Computed values

Compound & Space group & Functional & Result & experimental value \\
\hline
tetragonal Cs₃RuCl₇ & P4/mbm, No. 127 & r2SCAN+rVV10 & Néel temperature TN 12 K; mean-field transition temperature TMF 18 K; Curie-Weiss temperature θCW 0.036 K; total magnon bandwidth W_mag 6.9 meV; largest spin-wave velocity 2.5 km s⁻¹; minimum spin-wave velocity 1.7 km s⁻¹ & - \\
tetragonal CrZrSbO₆ & P4₂nm, No. 102 & r2SCAN+U & Néel temperature TN 1.7 K; mean-field transition temperature TMF 4.1 K; Curie-Weiss temperature θCW -11 K; total magnon bandwidth W_mag 1.1 meV; largest spin-wave velocity 0.51 km s⁻¹ & - \\
orthorhombic Sr₂Fe₂O₅ & Fmmm, No. 69 & r²SCAN & Néel temperature TN 557 K; mean-field transition temperature TMF 851 K; Curie-Weiss temperature θCW -770 K; total magnon bandwidth W_mag 113 meV; minimum spin-wave velocity 23 km s⁻¹ & Sr2Fe2O5 (Ima2): Néel temperature 700 K \\
V2Cl3F & C2/m & r2SCAN+U+rVV10 & Néel temperature TN 49 K; mean-field transition temperature TMF 188 K; Curie-Weiss temperature θCW -303 K & - \\
tetragonal K₂MnCrCl₆ & I4/m, No. 87 & r2SCAN+U+rVV10 & Néel temperature TN 74 K; mean-field transition temperature TMF 104 K; Curie-Weiss temperature θCW 18 K; total magnon bandwidth W_mag 19 meV; largest spin-wave velocity 3.8 km s⁻¹; minimum spin-wave velocity 3.0 km s⁻¹ & - \\
tetragonal V₄MnGa & P4/mmm, No. 123 & r²SCAN & Néel temperature TN 1350 K; mean-field transition temperature TMF 2350 K; Curie-Weiss temperature θCW -3430 K & - \\